Calculated properties

## delafossite copper scandium oxide [R-3m], element: Cu
harmonic phonons in HSE06 (as a correction to r²SCAN's) results
1D u_rms (Cu, 0 K, HSE06): 0.0486 Å
1D u_rms (Cu, 298 K, HSE06): 0.104 Å